{"formula": "Ge1 Os2 V1", "sg": "#225", "xc": "r²SCAN", "unit cell volume (16 atoms) [Å³]": 218.7}
{"formula": "Hf4 N1 O1", "sg": "#14", "xc": "r²SCAN", "unit cell volume (12 atoms) [Å³]": 183.2, "volume per atom [Å³]": 15.27}
{"formula": "Ta2MnNi", "sg": "P4/mmm", "xc": "SOGGA", "unit cell volume (Z = 1) [Å³]": 55.59}
{"formula": "Ga1 Ge5 Ni1 Y2", "sg": "#38", "xc": "r²SCAN", "unit cell volume (Z = 2) [Å³]": 345.6}
{"formula": "Mo1 S3 Se1 W1", "sg": "#156", "xc": "r2SCAN+rVV10", "unit cell volume (6 atoms) [Å³]": 112.4}
{"formula": "H1 Na1 O1", "sg": "#160", "xc": "r²SCAN", "unit cell volume (hexagonal axes, 9 atoms) [Å³]": 87.28, "volume per atom [Å³]": 9.697}
{"formula": "Be1 Ru2 Ta1", "sg": "#225", "xc": "r²SCAN", "unit cell volume [Å³]": 216.5, "number of formula units Z": 4, "volume per atom [Å³]": 13.53}
{"formula": "ZnCu2GeSe4", "sg": "I-4", "xc": "SCAN", "unit cell volume [Å³]": 345.3, "number of formula units Z": 2}
{"formula": "Ni2 Ru1 W1", "sg": "#123", "xc": "r²SCAN", "unit cell volume (4 atoms) [Å³]": 49.94, "volume per atom [Å³]": 12.49}
{"formula": "Al2 Cu1 Mn1", "sg": "#123", "xc": "GGA-PBE", "unit cell volume (4 atoms) [Å³]": 52.94, "volume per atom [Å³]": 13.24}
{"formula": "B4 Th1", "sg": "#127", "xc": "r²SCAN", "unit cell volume (Z = 4) [Å³]": 217.2}
{"formula": "Al6C3TeS2", "sg": "C2", "xc": "PBE0", "unit cell volume [Å³]": 389.8, "number of formula units Z": 2}
{"formula": "Mo1 Pd1", "sg": "#51", "xc": "EAM (force field)", "unit cell volume [Å³]": 65.59, "number of formula units Z": 2}
{"formula": "Nb2FePtSn2", "sg": "I-42d", "xc": "HSE06", "unit cell volume [Å³]": 446.2, "number of formula units Z": 4, "volume per atom [Å³]": 18.59}
{"formula": "H3 Na2 Pt1", "sg": "#131", "xc": "GGA-PBEsol", "unit cell volume [Å³]": 148.7, "number of atoms in the cell": 12}
{"formula": "Co2 Fe8 Ga1", "sg": "#12", "xc": "r²SCAN", "unit cell volume (Z = 2) [Å³]": 258.9}